r2SCAN+U run on Fe3AlF12 in C2 finished: volume of the conventional unit cell = 1055 Å³, number of atoms in the cell = 64
DFT (LDA) run on Ge2S3 in R-3 (remark: doubtful: it relaxed to a cell whose proportions differ from the given one's by over 8%) finished: volume of the unit cell (hexagonal axes, 30 atoms) = 571.2 Å³
DFT-r2SCAN run on Y6SiAs2Se3 in C2/m finished: unit-cell volume (24 atoms) = 589.0 Å³
r2SCAN+D3(BJ)-ATM run on KNaLiAlH6 in F-43m finished: unit cell volume = 420.5 Å³, number of formula units Z = 4
DFT-PBE run on NaCl-type aluminum arsenide finished: cell volume (Z = 4) = 149.8 Å³, volume per atom = 18.72 Å³
DFT (LDA) run on ZrTiS4 in P-4m2 finished: cell volume = 110.6 Å³, number of formula units Z = 1
r2SCANh run on Li4O(SO4) in C2 finished: cell volume V (Z = 4) = 419.6 Å³, volume per atom = 10.49 Å³
DFT-HSE06 run on Cd5HgO6 in C2/m finished: unit-cell volume = 317.6 Å³, number of atoms in the cell = 24
DFT (LDA) run on Mg2Hg4TeSSe4 in C2/m (remark: doubtful: the cell isn't fully relaxed) finished: unit cell volume = 533.6 Å³, number of formula units Z = 2, volume per atom = 22.24 Å³
DFT-r2SCAN run on Nd2O3 in C2/m finished: volume of the conventional unit cell = 150.7 Å³, number of formula units Z = 2
GFN1-xTB (tight binding) run on 2H-gallium arsenide finished: unit cell volume (4 atoms) = 96.26 Å³, volume per atom = 24.07 Å³
DFT-HSE06 run on Mg3S2Se in Imm2 finished: volume of the unit cell (Z = 2) = 285.4 Å³
DFT-HSE06 run on InAlPAs in Pmm2 finished: unit cell volume = 193.5 Å³, number of formula units Z = 2
DFT-r2SCAN run on HfFe6Sn6 in P6/mmm (remark: not the ground state) finished: conventional cell volume (13 atoms) = 222.4 Å³
DFT-r2SCAN run on Zr6NiGe2 in P-62m finished: unit-cell volume = 177.4 Å³, number of atoms in the cell = 9
DFT-r2SCAN run on silver perrhenate in I41/a finished: unit cell volume (Z = 4) = 332.4 Å³
rev-vdW-DF2 run on CrRuBr6 in C2/m finished: unit-cell volume (16 atoms) = 411.4 Å³
PET-OMat-S (machine-learned potential) run on tin monosulfide in Pnma finished: unit cell volume (Z = 4) = 205.3 Å³
vdW-DF2 run on NbMo3 in P4/mmm finished: unit-cell volume = 69.35 Å³, number of atoms in the cell = 4
r2SCAN+rVV10 run on Tl4Bi3InS8 in R-3m finished: unit cell volume (hexagonal axes, 48 atoms) = 1251 Å³
DFT (LDA) run on V2GaO4 in Fd-3m finished: cell volume V (Z = 8) = 540.7 Å³
PW91 run on Mg2CdZn2O5 in R3m finished: cell volume (hexagonal axes) = 396.8 Å³, number of atoms in the cell = 30
DFT-r2SCAN run on K2MgH4 in I4/mmm finished: unit cell volume = 217.4 Å³, number of formula units Z = 2
DFT-PBEsol run on CsCl-type PdAl finished: cell volume = 28.16 Å³, number of atoms in the cell = 2, volume per atom = 14.08 Å³
DFT-r2SCAN run on Mn2PtTe in Cmme finished: unit cell volume (Z = 4) = 356.6 Å³, volume per atom = 22.29 Å³
MACE-MPA-0 (machine-learned potential) run on InSn in P4/mmm (remark: doubtful: it relaxed to a cell whose proportions differ from the given one's by over 8%) finished: unit cell volume (Z = 1) = 54.75 Å³
r2SCAN+rVV10 run on CaPb2WO6 in P21/c finished: volume of the conventional unit cell (Z = 2) = 279.2 Å³
DFT-PBEsol run on GaBP2 in P-4m2 finished: unit cell volume (4 atoms) = 61.80 Å³
DFT-r2SCAN run on TaSiAs in P4/nmm finished: unit cell volume (Z = 2) = 96.48 Å³, volume per atom = 16.08 Å³
SevenNet-l3i5 (machine-learned potential) run on ordered Hf0.5Zr0.5O2 in P21 finished: cell volume V = 143.6 Å³, number of atoms in the cell = 12
DFT-r2SCAN run on Mg2In6Sn in P-1 finished: volume of the conventional unit cell (Z = 1) = 227.1 Å³
PET-OMAD-S (machine-learned potential) run on ordered In0.2Ga0.2Al0.6N in R3m finished: unit-cell volume (hexagonal axes) = 348.4 Å³, number of atoms in the cell = 30